- LaSc5Sb6 (C2/m): r²SCAN+rVV10 electrons per atom (filled shells, La 5d) 2.2, electrons per atom (filled shells, La 4f) 0.2, band centre from the Fermi level (filled shells, La 4f) -1.58 eV, electrons per atom (filled shells, Sc 3d) 1.8, band centre from the Fermi level (filled shells, Sc 3d) -2.04 eV, electrons per atom (filled shells, Sb 5s) 1.6
- RhHg7Cs8H8F48 (Cm, No. 8): r2SCAN meta-GGA bulk modulus 17 GPa
- AuCo8Zr3 (P3m1, No. 156): r2SCAN meta-GGA electrons per atom (filled shells, Zr 4d) 3.2, band centre from the Fermi level (filled shells, Zr 4d) -2.65 eV, electrons per atom (filled shells, Co 3d) 7.8, band centre from the Fermi level (filled shells, Co 3d) -2.61 eV, electrons per atom (filled shells, Au 5d) 9.6, band centre from the Fermi level (filled shells, Au 5d) -5.36 eV
- Si3GeC6 (Cm, No. 8), +0.75% biaxial strain in the (100) plane: HSE06 hybrid DFT lowest optical phonon at the zone centre (negative if imaginary) 173.6 cm⁻¹
- VIrPtZn (P4mm): r2SCAN meta-GGA largest spin moment within a sphere 0.99 μB
- NaNb2O4(AsO4) (P21/c), (001) surface: r2SCAN meta-GGA surface energy 0.85 J/m²
- amorphous SiO2-ZrO2 (molar ratio 83:17): r²SCAN+rVV10 (remark: a learned potential made the glass) density 2.66 g/cm³
- Ta2Te3 (C2/m, No. 12): PBEsol+SOC root mean square Fermi speed 0.26 ×10⁶ m/s, coupling weighted logarithmic mean phonon energy 11 meV, coupling weighted root mean square phonon energy 13 meV, lambda times mean square phonon energy 74 meV², phonon energy below which half of lambda lies 10 meV, highest phonon energy 26 meV